First-principles data

Calculations on TiO$_{2}$(101) (I4$_{1}$/amd) on La$_{2}$Hf$_{2}$O$_{7}$(110) (Fd$\bar{3}$m) with r²SCAN+rVV10 with HSE06 band edges yield a valence band discontinuity ΔE$_{v}$ (positive if higher in TiO$_{2}$) of -0.31 eV and a conduction band discontinuity ΔE$_{c}$ (positive if higher in TiO$_{2}$) of -2.62 eV.
Calculations on a KBiS$_{2}$(10$\bar{1}$4) (R$\bar{3}$m)/GeO$_{2}$(100) (P4$_{2}$/mnm) stack with r²SCAN+rVV10 yield an interface separation energy of 0.495 J/m^2, a shortest interatomic distance across the interface of 2.36 Å and an interface dipole of -1.79 eV.
With r2SCAN meta-GGA, we obtain for CdCa$_{2}$Rb$_{3}$F$_{9}$ (space group P$\bar{3}$m1) a formation energy relative to the convex hull of 0.0 meV per atom, a cohesive energy of 4.41 eV per atom and a mass per unit volume of 3.93 g/cm³.
With r2SCAN meta-GGA, we obtain for AlInBaF$_{6}$ (space group P3m1) an elastic constant C$_{11}$ of 90.4 GPa, an elastic constant C$_{12}$ of 52.1 GPa, an elastic constant C$_{13}$ of 30.3 GPa, an elastic constant C$_{33}$ of 55.7 GPa, an elastic constant C$_{44}$ of 19.4 GPa and an elastic constant C$_{14}$ of -1.6 GPa.
Calculations on Pd5CuIn4 (space group P4/mmm) with DFT (PBEsol) yield an average DOS within approximately ±0.2 eV of the Fermi level of 0.367 states/eV per atom.
Calculations on tungsten replacing vanadium in Rh$_{6}$VZr (space group P4/mmm) (1/4 substitution) with HSE06 hybrid DFT yield an energy of substitution of 0.28 eV.
Calculations on SnTeSe$_{4}$ (space group P2/m) with r²SCAN+rVV10 yield an average Bader charge of Sn of 1.35 e, an average Bader charge of Te of 0.90 e and an average Bader charge of Se of -0.56 e.
With OFR2, we obtain for IrY$_{4}$Si$_{7}$ (space group Cmmm) (closely spaced impurity pair) an average DOS within approximately ±0.4 eV of the Fermi level of 0.428 states/eV per atom.
With r2SCAN meta-GGA, we obtain for MgCaAsBr (space group P4/nmm) a volume of 25.1 A^3/atom.
Calculations on 2H-NbLiSe$_{2}$ (space group P6$_{3}$/mmc) with the Bethe-Salpeter equation (on r²SCAN's bands) yield a S$_{1}$ exciton binding energy (BSE) of 0.075 eV, an exciton singlet–triplet splitting of 25.4 meV, a first bright exciton's oscillator strength in its most strongly absorbed polarisation of 2.3 per nm³, a total oscillator strength of the first bright excitonic transition of 1.51 per nm³, a splitting between the lowest singlet and the first non-dark singlet of 0.000 meV and a splitting between the lowest singlet and the lowest bright exciton of 0.000 meV.
Calculations on interstitial titanium in TiAl$_{4}$O$_{8}$ (space group C2/m) with r²SCAN with HSE06 band edges (remark: further charges may be stable) yield a charge-state transition level (+4/+3) referenced to the VBM of 2.16 eV, a charge-state transition level (+4/+3) under the CBM of 2.02 eV, a charge-state transition level (+2/+1) referenced to the VBM of 3.90 eV and a charge-state transition level (+2/+1) under the CBM of 0.27 eV.
With r²SCAN shifted to the HSE06 gap, we obtain for CuLi$_{8}$N$_{3}$ (space group C2/m) a principal index of refraction at λ = 589 nm with vibration direction 33° from c of 2.43, a n$_{b}$(589 nm) of 2.50 and a refractive index at 589 nm in a direction 42° from the a axis of 3.07.
With r²SCAN+rVV10, we obtain for Pb(001)/ζ-Fe2N-structured V$_{2}$C(110) a work of interfacial separation per unit area of 2.13 J/m^2, a work of adhesion (limited to the metal's work of cohesion) of 0.93 J/m^2, a Young contact angle θ$_{Y}$ of 0 ° and an interfacial separation of 1.76 Å.
With WC, we obtain for CsGeO$_{6}$I (space group P312) a ΔH$_{f}$ of -1.03 eV per atom.
With r²SCAN+rVV10 with HSE06 band edges, we obtain for interstitial magnesium in ZnMgTe$_{2}$ (space group I$\bar{4}$2d) (Δμ at the growth limit of lowest defect ΔH$_{f}$) a defect formation energy E^f for a mid-gap Fermi level of 1.98 eV.
With r²SCAN+rVV10, we obtain for P63/mmc AuSn(10-10) on Amm2 BaTiO3(100) (remark: this method failed a lab check: work of separation) an interface separation energy of 0.76 J/m^2.
Calculations on AlGaHf$_{2}$ (space group P2$_{1}$/m) with r2SCAN meta-GGA yield an average interband contribution to Im(ε) in the 800–2500 nm range of 19.
Calculations on AgBiSbS4 (space group Imma) with r²SCAN+rVV10 yield an average interband contribution to Im(ε) in the 800–2500 nm range of 2.4.
Calculations on Zn$_{3}$PtBa (space group Pm$\bar{3}$m) with r2SCAN meta-GGA yield a bulk modulus of 71 GPa.
With r2SCAN meta-GGA, we obtain for Mo$_{4}$TaSi$_{3}$ (space group I4/mcm) a principal EFG component V$_{zz}$ at the Ta site of 10.0 ×10²¹ V/m², a η$_{Q}$(Ta) of 0.00, a Ta NQCC (absolute value) of 766 MHz, a highest pure quadrupole resonance frequency of tantalum of 164 MHz, a principal EFG component V$_{zz}$ at the Mo site of 5.15 ×10²¹ V/m² and a η$_{Q}$(Mo) of 0.31.
With r2SCAN meta-GGA, we obtain for Au3Ag2 (space group C2/m) (at 8 GPa) an average DOS within approximately ±0.2 eV of the Fermi level of 0.242 states/eV per atom.
With r2SCAN meta-GGA, we obtain for Al$_{6}$RuNi$_{5}$ (space group Cmmm) an imaginary part of the dielectric constant due to interband transitions at 0.5 eV of 97, an imaginary part of the dielectric constant due to interband transitions at 0.75 eV of 47, an imaginary part of the dielectric constant due to interband transitions at 1 eV of 18, an imaginary part of the dielectric constant due to interband transitions at 1.25 eV of 11, an imaginary part of the dielectric constant due to interband transitions at 1.5 eV of 9.6 and an imaginary part of the dielectric constant due to interband transitions at 2 eV of 10.
With r2SCAN meta-GGA, we obtain for NpCo$_{2}$Rb$_{2}$S$_{4}$ (space group C2/m) a number of electrons in occupied 4p states per Rb atom of 6.0, an E$_{F}$-referenced center of mass of the occupied Rb 4p partial DOS of -12.14 eV, a number of electrons in occupied 3d states per Co atom of 7.6, an E$_{F}$-referenced center of mass of the occupied Co 3d partial DOS of -2.47 eV, a number of electrons in occupied 6d states per Np atom of 2.2 and a number of electrons in occupied 5f states per Np atom of 4.1.
With r²SCAN+rVV10, we obtain for UBa$_{2}$Rb$_{3}$Te$_{6}$ (space group C2/m) a formation energy relative to the convex hull of 5 meV per atom, a cohesive energy of 3.81 eV per atom, a mass per unit volume of 5.01 g/cm³ and a spin-orbit-corrected formation energy per atom of -1.486 eV per atom.
With r2SCAN meta-GGA, we obtain for YRh4O8 (space group R-3m) an imaginary part of the dielectric constant due to interband transitions at 0.5 eV of 7.6, an imaginary part of the dielectric constant due to interband transitions at 0.75 eV of 2.8, an imaginary part of the dielectric constant due to interband transitions at 1 eV of 1.4, an imaginary part of the dielectric constant due to interband transitions at 1.25 eV of 1.2, an imaginary part of the dielectric constant due to interband transitions at 1.5 eV of 0.80 and an imaginary part of the dielectric constant due to interband transitions at 2 eV of 0.39.
Calculations on holes in GaGeSb (space group P$\bar{3}$m1) with r²SCAN + SOC (remark: The undoped crystal's own electrons and holes change the coefficient by 10 μV/K or more up to 10²⁰ per cm³ at 300 K, up to 10²⁰ at 600 K and up to 10²⁰ at 900 K, and the second set's often at heavier doping and lower temperature too. Those values hang on the overlap, and on giving electrons and holes the same relaxation time. r2SCAN can close a real gap) yield a peak τ-scaled power factor σS²/τ at 300 K of 4.5 ×10¹⁰ W/(m K² s), a peak τ-scaled power factor σS²/τ at 600 K of 16 ×10¹⁰ W/(m K² s) and a peak τ-scaled power factor σS²/τ at 900 K of 32 ×10¹⁰ W/(m K² s).
With r2SCAN meta-GGA, we obtain for γ-magnesium dihydride (space group Pbcn) an average Bader charge of Mg of 1.68 e and an average Bader charge of H of -0.84 e.
Calculations on MnBaCl$_{6}$ (space group C2/c) with r²SCAN+U+rVV10 yield a mean Bader atomic volume of barium of 25.2 Å^3, a mean Bader atomic volume of manganese of 8.3 Å^3 and a mean Bader atomic volume of chlorine of 28.8 Å^3.
Calculations on P$_\text{i}$ migration in MgO (magnesia) (space group Fm$\bar{3}$m) (rock-salt, q = +3) with r2SCAN meta-GGA yield a migration barrier for 3D diffusion of 1.87 eV.
With DFT (PBEsol), we obtain for the (0001) surface of CuCdZnTe3 (space group P-3m1) a γ$_{surf}$ of 0.12 J/m^2.
With r2SCAN meta-GGA, we obtain for BaIn4Ga (space group Cmcm) a L* value of 87, a CIELAB red-green coordinate a* of 1, a b* of 1 and a metric chroma C*$_{ab}$ of 2.
With r2SCAN meta-GGA, we obtain for ZrScY$_{2}$O (space group P4/mmm) a number of electrons in occupied 4d states per Y atom of 2.1, an E$_{F}$-referenced center of mass of the occupied Y 4d partial DOS of -1.35 eV, a number of electrons in occupied 3d states per Sc atom of 1.6, an E$_{F}$-referenced center of mass of the occupied Sc 3d partial DOS of -1.76 eV, a number of electrons in occupied 4d states per Zr atom of 3.0 and an E$_{F}$-referenced center of mass of the occupied Zr 4d partial DOS of -1.03 eV.